Simulation summary

Formula  Space group  Functional  Calculated bandgap energy [eV]
Cr2S2ClI  Pmm2  HSE06  1.46
NaSbF6  Fm-3m  HSE06  7.10
Tl4VCl7  C2/m  HSE06  2.07
Tl3OAt  P6_3/mmc  HSE06  1.59